First-principles data

Ba2MnUO6 [Fm-3m] was studied in r2SCAN+U, where its occupation n_5f per U atom equals 2.5, its normalized first moment of the occupied U 5f projected density of states about the VBM equals -3.13 eV, its occupation n_2p per O atom equals 4.9 and its normalized first moment of the occupied O 2p projected density of states about the VBM equals -3.32 eV.
Sc3MnAl3Sn2 [P-62m] was studied in r2SCAN meta-GGA, where its N_3d(EF) of Sc in states/(eV·Sc atom) equals 0.75, its N_3d(EF) of Mn in states/(eV·Mn atom) equals 1.12, its N_3p(EF) of Al in states/(eV·Al atom) equals 0.13, its N_5s(EF) of Sn in states/(eV·Sn atom) equals 0.010 and its N_5p(EF) of Sn in states/(eV·Sn atom) equals 0.22.
Within r2SCAN meta-GGA, Y8Se [P-62m] (remark: metallic, and in good metals electrons carry most of the heat) is found to have a B/G ratio of 1.74, a longitudinal speed of sound of 4.10 km s⁻¹, a vt of 2.34 km s⁻¹, a vm of 2.60 km s⁻¹, a Debye temperature of 246 K and an amorphous limit of the lattice thermal conductivity of 0.49 W/mK.
TlKCs2F6 [C2/m] was studied in r2SCAN meta-GGA, where its E_above_hull equals 0.0 meV atom⁻¹, its E_coh equals 3.64 eV per atom, its mass per unit volume equals 4.99 g/cc and its formation energy with SOC equals -2.675 eV per atom.